Computed values

When a Cu2CeGe2(103) slab in I4/mmm (Cu-terminated, with Ge beneath) is calculated with r2SCAN, the tensile surface stress averaged over directions is 0.6 N/m.

When a GeB3(010) slab in Imma (terminated by a half layer of Ge, with Ge beneath) is calculated with r2SCAN, the tensile surface stress averaged over directions is 2.3 N/m.

We ran r2SCAN on a (001) slab of scandium(II) oxide (ScO) in Pmmn (O-terminated, with Sc beneath) and found that its tensile surface stress averaged over directions is -1.3 N/m.

We ran r2SCAN on the (101) surface of SrAu2Ge2 in I4/mmm (ending in half a plane of Sr over Au) and found that its tensile surface stress averaged over directions is 1.5 N/m.

We ran r2SCAN on a CaBa2Si2O6(0001) slab in R-3m (Si-terminated, with Ba beneath) and found that its tensile surface stress averaged over directions is -0.2 N/m.

We ran r2SCAN on the (11-1) surface of Ta5Se8 in C2/m (ending in Se over Se and TaSe2) and found that its tensile surface stress averaged over directions is 1.1 N/m.

When an Al4Zr2C5(0001) slab in R-3m (Al-terminated, with C beneath) is calculated with r2SCAN, the tensile surface stress averaged over directions is 2.5 N/m.

When a (010) slab of indium antimony telluride (In3SbTe2) in Immm (In3SbTe2-terminated, with In3SbTe2 beneath) is calculated with r²SCAN+rVV10, the tensile surface stress averaged over directions is 1.0 N/m.

When an Al2Mg9Sr(110) slab in I4_1/amd (terminated by a half layer of SrMg, with 2 Mg beneath) is calculated with r2SCAN, the tensile surface stress averaged over directions is 0.7 N/m.

When a Nb3AsTe3(0001) slab in P6_3/m (Nb3AsTe3-terminated, with Nb3AsTe3 beneath) is calculated with r2SCAN, the tensile surface stress averaged over directions is -0.2 N/m.

When a C2H7N4NaO2(011) slab in Pnma (H-terminated, with H3N beneath) is calculated with r²SCAN+rVV10, the tensile surface stress averaged over directions is 0.0 N/m.

When a trirutile-type Al2TeO6(101) slab (O-terminated, with Al, O, O and Te beneath) is calculated with r2SCAN, the tensile surface stress averaged over directions is -1.1 N/m.

We ran r2SCAN on an Au5Rb(10-10) slab in P6/mmm (terminated by a half layer of RbAu, with Au beneath) and found that its tensile surface stress averaged over directions is 0.8 N/m.

When the (100) surface of ThBi in Pm-3m (ending in half a plane of Bi over Th) is calculated with r²SCAN+rVV10, the tensile surface stress averaged over directions is 0.1 N/m.

When a PtNi2Hf(111) slab in P4/mmm (PtNi2Hf-terminated, with PtNi2Hf beneath) is calculated with r2SCAN, the tensile surface stress averaged over directions is 3.0 N/m.

We ran r2SCAN on an AlPt2(100) slab in Pnma (Al-terminated, with Pt beneath) and found that its tensile surface stress averaged over directions is 1.3 N/m.

We ran r2SCAN on a Ga2Ti(101) slab in I4_1/amd (Ga-terminated, with Ga, Ga and Ti beneath) and found that its tensile surface stress averaged over directions is 2.4 N/m.

We ran r2SCAN on a Sc2CaS4(001) slab in Pnma (S-terminated, with CaS beneath) and found that its tensile surface stress averaged over directions is 0.6 N/m.

We ran r2SCAN on a SnAu3Sb2(001) slab in I4/mmm (Au-terminated, with Sb beneath) and found that its tensile surface stress averaged over directions is 0.3 N/m.

We ran r2SCAN on a PtAgF5(11-1) slab in C2/c (Ag-terminated, with F beneath) and found that its tensile surface stress averaged over directions is -0.1 N/m.

When an AlGa2Co(001) slab in Cmcm (Ga-terminated, with CoAl beneath) is calculated with r2SCAN, the tensile surface stress averaged over directions is 1.9 N/m.

When a (100) slab of lead tetroxide (Pb3O4) in Pbam (terminated by 2 O, with 3 Pb beneath) is calculated with r2SCAN, the tensile surface stress averaged over directions is -0.2 N/m.

We ran r2SCAN on a NiLaSb(10-10) slab in P6_3/mmc (NiSb-terminated, with 2 La beneath) and found that its tensile surface stress averaged over directions is -0.5 N/m.

When the (10-10) surface of YNiAl in P-62m (ending in Y over Ni) is calculated with r2SCAN, the tensile surface stress averaged over directions is 0.6 N/m.

When the (10-10) surface of Sc2Ni3Si in P63/mmc (ending in Sc2Ni over 2 Ni) is calculated with r2SCAN, the tensile surface stress averaged over directions is 2.7 N/m.

We ran r2SCAN on a PdCoP(101) slab in P4/nmm (Pd-terminated, with Co beneath) and found that its tensile surface stress averaged over directions is 1.3 N/m.

When a (111) slab of cuprous sulfate (Cu2SO4) in Fddd (Cu-terminated, with O beneath) is calculated with r²SCAN+rVV10, the tensile surface stress averaged over directions is -0.3 N/m.

We ran r²SCAN+rVV10 on a RuAg2O2F4(110) slab in C2/m (F-terminated, with Ag beneath) and found that its tensile surface stress averaged over directions is -0.4 N/m.

We ran r²SCAN+rVV10 on a hexagonal barium titanium selenide(21-30) slab (terminated by a half layer of Se, with Se (out of BaSe), Ba (out of BaSe), a half layer of Se and 2 Ti beneath) and found that its tensile surface stress averaged over directions is 0.1 N/m.

We ran r²SCAN+rVV10 on a CaAl2Si2-type Mg2BaAs2(10-10) slab (terminated by a half layer of Ba, with MgAs beneath) and found that its tensile surface stress averaged over directions is -0.2 N/m.

When a BiGaBa2P(10-1) slab in P2_1/m (Bi-terminated, with Ba beneath) is calculated with r²SCAN+rVV10, the tensile surface stress averaged over directions is -0.1 N/m.

We ran r2SCAN on the (100) surface of Sc3Hf2Si4 in P41212 (ending in Si over half a plane of Sc2Hf2 and ScHfSi) and found that its tensile surface stress averaged over directions is 1.4 N/m.